Q: What does GGA-PBEsol give for HfZrNb$_{4}$Mo$_{2}$B$_{8}$ (P2/m, No. 10)?
A: The volume of the unit cell is 193.5 Å³ and the number of formula units Z is 1.

Task: estimate the PBE+U result for Ba$_{3}$Ir$_{2}$MnO$_{9}$ (barium iridium manganese oxide) (P6$_{3}$/mmc, No. 194).
Answer: volume of the conventional unit cell (Z = 2) 429.0 Å³

Q: What does r2SCAN+rVV10 give for KSr$_{2}$Ni$_{5}$Ge$_{5}$ (potassium strontium nickel germanide) (P4/mmm, No. 123)?
A: The unit-cell volume (Z = 4) is 1030 Å³.

Q: What does GGA-PBEsol give for ordered CaSnAs$_{0.5}$P$_{0.5}$ (P4mm, No. 99)?
A: The volume of the unit cell is 153.7 Å³ and the number of atoms in the cell is 6.

Q: What does r2SCAN meta-GGA give for Ca3Pt2In3 (P-62m)?
A: The unit cell volume is 196.0 Å³, the number of atoms in the cell is 8 and the volume per atom is 24.50 Å³.

Q: What does r2SCAN meta-GGA give for Ga2SiO5 (Pnnm)?
A: The conventional cell volume (Z = 4) is 372.2 Å³.

Q: What does GGA-PBE give for ordered Ga$_{0.5}$Al$_{0.5}$P$_{0.5}$Sb$_{0.5}$ (R3m, No. 160)?
A: The volume of the unit cell (hexagonal axes, 12 atoms) is 305.7 Å³.

Task: estimate the r2SCAN meta-GGA result for TaMo$_{2}$B$_{2}$ (tantalum molybdenum boride) (P4/mbm, No. 127).
Answer: unit cell volume (Z = 2) 117.7 Å³

Q: What does PET-OMat-S (machine-learned potential) give for ScFe6Ge4 (R-3m) (remark: not the ground state)?
A: The unit cell volume (hexagonal axes, Z = 3) is 444.1 Å³.

Task: estimate the DFT-LDA result for SOF$_{2}$ (P1, No. 1).
Answer: cell volume 55.09 Å³, number of atoms in the cell 4 and volume per atom 13.77 Å³

Q: What does r2SCAN meta-GGA give for MAB phase Mo$_{2}$AlB$_{2}$ (Cmmm, No. 65)?
A: The volume of the conventional unit cell is 110.5 Å³, the number of formula units Z is 2 and the volume per atom is 11.05 Å³.

Q: What does optB86b-vdW give for beta-GeSe$_{2}$?
A: The cell volume (Z = 16) is 1394 Å³ and the volume per atom is 29.05 Å³.

Q: What does PBE0 give for ScInN2 (Amm2)?
A: The unit cell volume is 286.1 Å³ and the number of atoms in the cell is 24.

Task: estimate the PET-OMat-S (machine-learned potential) result for Sc$_{4}$YN$_{5}$ (scandium yttrium nitride) (I4/mmm, No. 139).
Answer: unit cell volume (20 atoms) 244.7 Å³

Task: estimate the GGA-PBEsol result for LaAgGa$_{2}$In intermetallic (F222, No. 22).
Answer: volume of the unit cell (20 atoms) 423.7 Å³

Task: estimate the r2SCAN meta-GGA result for Li5Mn2N4 (P-42m).
Answer: cell volume V (Z = 1) 110.9 Å³